{"formula": "tetragonal Sn3O", "sg": "P4/mmm, no. 123", "xc": "DFT-PBEsol", "unit cell volume [Å³]": 88.88, "number of formula units Z": 1}
{"formula": "monoclinic InGa2P3", "sg": "C2/m, no. 12", "xc": "GFN1-xTB (tight binding)", "unit cell volume (24 atoms) [Å³]": 574.9}
{"formula": "scheelite-type SrMoO4", "sg": "I41/a", "xc": "DFT-PBE", "unit cell volume (24 atoms) [Å³]": 363.8}
{"formula": "rhombohedral CuSnF6", "sg": "R-3, no. 148", "xc": "DFT-PBE", "unit cell volume (hexagonal axes) [Å³]": 347.7, "number of formula units Z": 3, "volume per atom [Å³]": 14.49}
{"formula": "trigonal KPbScBr6", "sg": "P-31c, no. 163", "xc": "r²SCAN+rVV10", "unit cell volume [Å³]": 627.1, "number of formula units Z": 2, "volume per atom [Å³]": 34.84}
{"formula": "orthorhombic MgCdInBi", "sg": "Pmmm, no. 47", "xc": "HSE12s", "unit cell volume [Å³]": 102.9, "number of formula units Z": 1, "volume per atom [Å³]": 25.72}
{"formula": "orthorhombic CoAuCu4", "sg": "Pmmm, no. 47", "xc": "DFT-PBEsol", "unit cell volume (6 atoms) [Å³]": 73.20}
{"formula": "hexagonal MoS3", "sg": "P6_3, no. 173", "xc": "PET-OMAD-S (machine-learned potential)", "unit cell volume (Z = 2) [Å³]": 154.5}
{"formula": "hexagonal YLaNi4Ga2", "sg": "P-6m2, no. 187", "xc": "DFT (r2SCAN)", "unit cell volume (8 atoms) [Å³]": 138.4}
{"formula": "Sc5Ga3", "sg": "P63/mcm", "xc": "DFT-PBEsol", "unit cell volume (16 atoms) [Å³]": 326.1}
{"formula": "tetragonal ScCr4C4", "sg": "I4/m, no. 87", "xc": "DFT-PBEsol", "unit cell volume (Z = 2) [Å³]": 178.7}
{"formula": "monoclinic FrEuW2O8", "sg": "C2/c, no. 15", "xc": "r²SCAN+U", "unit cell volume (Z = 4) [Å³]": 687.4, "volume per atom [Å³]": 14.32}
{"formula": "Co2Cu4Al9", "sg": "P-3m1", "xc": "DFT-PBEsol", "unit cell volume (Z = 1) [Å³]": 211.0, "volume per atom [Å³]": 14.06}
{"formula": "Cs2Bi2PuS6", "sg": "C2/m", "xc": "r²SCAN+rVV10", "unit cell volume [Å³]": 700.9, "number of atoms in the cell": 22}
{"formula": "AgCd2AlTe4", "sg": "I-42m", "xc": "DFT (LDA)", "unit cell volume [Å³]": 500.4, "number of formula units Z": 2}
{"formula": "NbWSSe3", "sg": "P3m1", "xc": "PBE+D3(BJ)", "unit cell volume (6 atoms) [Å³]": 119.0}